Calculated properties

[r2SCAN meta-GGA] HfZr₅N₅ (#12), dilute Sc solute: Sc solution enthalpy = -0.91 eV, scandium solution energy E_sol at saturation = -0.07 eV, Sc-induced volume change per dopant atom = -0.4 Å^3